Simulation summary

When La3YAg4Te8 in P1 is calculated with MACE-MPA-0+D3(BJ) (machine-learned potential), the shear modulus (Hill average) is 19.84 GPa, the Young's modulus (Hill average) is 51.07 GPa, the highest zone-centre vibration of the computed cell is 172.9 cm⁻¹, the energy of mixing from YAgTe2 and LaAgTe2 in the P212121 structure is 3.314 meV/atom, the Poisson's ratio (Hill average) is 0.287 and the longitudinal speed of sound in a polycrystal is 3.160 km/s.